crystal	symmetry	system	theory	remark	surface formation energy [J/m2]
ZnPdPt2O6	Cmmm	(021) surface	r²SCAN	-	1.43
cubic Mn₂WNb	Fm-3m	(211) surface plane, non-spin-polarized	r²SCAN	-	3.11
rhombohedral Ti$_2$V$_2$C$_3$	R-3m, rhombohedral	(01-12) surface	r2SCAN+rVV10	-	2.96
orthorhombic SrScCuSeTe$_2$	Cmcm, orthorhombic	(110) surface, 11.9 Å thick film	TM	doubtful: it includes the strain energy of another functional's geometry	0.63